First-principles data

KCl, K migration by the vacancy mechanism, rock-salt, charge -1 / CCSD(T) embedded in RPA+ / migration barrier (one hop, over the shortest distance, 4.45 Å) 0.70 eV
gallium monophosphide (GaP), diffusion of interstitial Zn, net charge 0 / DFT-r2SCAN / migration barrier (in all three dimensions) 1.10 eV
tetragonal CdZnTe2 (cadmium zinc telluride) (space group #115), diffusion of interstitial Te, path: the easiest / r2SCAN+rVV10 on a learned potential's paths / migration barrier 0.22 eV
aluminium arsenide (AlAs), migration of the Si_{Al}–V_{Al} pair, doubly negative / CCSD(T) embedded in RPA+ (remark: this method missed its lab check) / migration barrier (in all three dimensions) 2.40 eV
zinc-blende ZnS, diffusion of interstitial Ta, doubly positive, unpaired electrons: 3 / DFT-r2SCAN (remark: If the spin changes on the way, to 1 unpaired electrons, the barrier in r2SCAN could be as low as 1.21 eV; If the spin changes on the way, to 1 unpaired electrons, the barrier in HSE06 could be as low as 1.48 eV; this method missed its lab check) / migration barrier (in all three dimensions) 1.49 eV
bixbyite diindium trioxide, migration of the Cl_{O}–V_{O} pair, triply positive / DFT-HSE06 / migration barrier (in all three dimensions) 2.00 eV
anatase titanium(IV) oxide, diffusion of interstitial As, net charge +5 / DFT-HSE06 (remark: this method missed its lab check) / migration barrier (in all three dimensions) 1.88 eV
WS2, F migration by the interstitial mechanism, bulk 2H, charge -1 / RPA+ on r2SCAN's orbitals (remark: r2SCAN's barrier changed by -0.12 eV from the smaller supercell to the larger, so it may not be converged in the cell's size; this method missed its lab check) / migration barrier (within the (0 0 1) plane) 1.34 eV
ordered crystalline indium gallium zinc oxide, diffusion of interstitial vanadium, doubly positive, unpaired electrons: 3 / DFT-r2SCAN (remark: In r2SCAN a form with the displaced host atom further from the guest, or the host further rearranged, lies up to 0.3 eV below the lowest compact form; At the lowest form or the saddle a carrier is only weakly bound, and spreads over much of the supercell) / migration barrier (along [0 1 0]) 1.05 eV
polar orthorhombic hafnium(IV) oxide, diffusion of interstitial Pd, doubly positive / DFT-r2SCAN / migration barrier (along [0 0 1]) 2.02 eV / upper bound on the migration barrier (within the (0 1 0) plane) 2.12 eV / upper bound on the migration barrier (in all three dimensions) 3.79 eV
magnesium monoxide (MgO), diffusion of interstitial Cl, singly negative / DFT-HSE06 (remark: this method missed its lab check) / migration barrier (in all three dimensions) 0.94 eV
rhombohedral lithium metatantalate, migration of the N_{O}–V_{O} pair, singly positive / DFT-r2SCAN / migration barrier (within the (0 0 1) plane) 1.85 eV / top of the highest hop in which the guest moves 1.85 eV / upper bound on the migration barrier (in all three dimensions) 2.01 eV